First-principles data

- monoclinic Ca$_4$CdS$_6$Sr in #12: PET-OMAD-S (machine-learned potential) cell volume V (Z = 2) 542.4 Å³, volume per atom 22.60 Å³
- beta-InSe: PBE+D3(BJ) cell volume V 236.1 Å³, number of atoms in the cell 8
- orthorhombic LaMo$_2$N$_6$Y in #38: SevenNet-0 (machine-learned potential) cell volume V (Z = 2) 293.0 Å³
- Rb2SnCl2F2 in Pnma: r2SCAN+rVV10 cell volume V 726.9 Å³, number of formula units Z 4
- La3LuS6 in P3m1: r2SCAN cell volume V (10 atoms) 257.1 Å³, volume per atom 25.71 Å³
- rhombohedral LaLiSTe in #166: SevenNet-0 (machine-learned potential) cell volume V (hexagonal axes, Z = 6) 664.7 Å³, volume per atom 27.70 Å³
- β-CuPd: PBE cell volume V (Z = 1) 27.40 Å³
- tetragonal AgC$_2$Rb in #123: r2SCAN cell volume V (4 atoms) 107.0 Å³
- tetragonal Nb$_2$Ta$_5$Te in #129: r2SCAN cell volume V 313.4 Å³, number of atoms in the cell 16, volume per atom 19.59 Å³
- trigonal AlFeH$_6$K in #149: PBEsol cell volume V (Z = 1) 91.99 Å³
- orthorhombic In$_3$NP$_2$ in #44: PET-OMAD-S (machine-learned potential) cell volume V (Z = 2) 259.7 Å³, volume per atom 21.64 Å³
- rock-salt MgSe in Fm-3m: r2SCAN cell volume V (8 atoms) 163.1 Å³, volume per atom 20.39 Å³
- hexagonal Nb$_2$Ti$_7$ in #187: PET-OMat-S (machine-learned potential) cell volume V (Z = 1) 157.4 Å³
- tetragonal GeS$_4$Si in #82: r2SCAN+rVV10 cell volume V 270.1 Å³, number of formula units Z 2
- LiPt in Pm-3m: PBE cell volume V 25.65 Å³, number of atoms in the cell 2
- orthorhombic As$_3$In$_4$P in #25: r2SCAN+rVV10 cell volume V 219.4 Å³, number of formula units Z 1